Calculations on Ti4MoC4N in R-3m, no. 166 with r²SCAN yield a unit cell volume (hexagonal axes) of 300.3 Å³ and a number of formula units Z of 3. With SCAN+rVV10, we obtain for Ti3Ag5 in Amm2 a cell volume of 267.6 Å³ and a number of formula units Z of 2. With r²SCAN, we obtain for La2In3N5 in Cmc21 a unit-cell volume (40 atoms) of 680.4 Å³. Calculations on Cu2BeGeSe4 in I-42m with HSE06+D3 yield a unit cell volume of 312.5 Å³, a number of formula units Z of 2 and a volume per atom of 19.53 Å³. Calculations on LiMgBO3 (lithium magnesium borate) in P-1, no. 2 with SevenNet-0 (machine-learned potential) yield a conventional cell volume (Z = 2) of 118.9 Å³. Calculations on PdSe2 in Pa-3 with PBEsol yield a cell volume V (12 atoms) of 232.8 Å³. Calculations on Ta5Nb2Ni6 in R-3m, no. 166 with r²SCAN yield a unit cell volume (hexagonal axes, Z = 3) of 556.1 Å³. Calculations on NiAu6Cu5 in Immm, no. 71 with PBEsol yield a unit cell volume (Z = 2) of 338.6 Å³ and a volume per atom of 14.11 Å³. Calculations on Sc4CS3 in Cmmm with SG4 yield a volume of the unit cell (16 atoms) of 255.2 Å³. Calculations on chalcopyrite magnesium silicon arsenide with HSE06 yield a cell volume (16 atoms) of 374.4 Å³. With PBEsol, we obtain for NpCo2Ge2 in I4/mmm, no. 139 (remark: doubtful) a unit cell volume (10 atoms) of 152.0 Å³. With r2SCAN+U, we obtain for β-zinc pyrovanadate a unit cell volume (Z = 2) of 266.0 Å³ and a volume per atom of 12.09 Å³. Calculations on Ni2As in Immm, no. 71 with PBEsol yield a unit cell volume of 75.77 Å³, a number of atoms in the cell of 6 and a volume per atom of 12.63 Å³. With LDA, we obtain for Ga4As3Sb in Amm2, no. 38 a volume of the conventional unit cell of 375.8 Å³ and a number of atoms in the cell of 16. Calculations on Sc2H2IBr3 in P3m1 with BEEF-vdW yield a unit cell volume of 177.5 Å³ and a number of formula units Z of 1. With rev-vdW-DF2, we obtain for SrPbTe2 in R-3m, no. 166 a volume of the unit cell (hexagonal axes) of 431.9 Å³ and a number of formula units Z of 3.